Simulation summary

When Cd3Li (space group P63/mmc) is calculated with r2SCAN, the volume of the unit cell is 156.4 Å³ and the number of formula units Z is 2.
When C6H16Cl2N4O10 (space group P21/c) is calculated with r2SCAN+rVV10, the volume of the unit cell is 667.3 Å³ and the number of atoms in the cell is 76.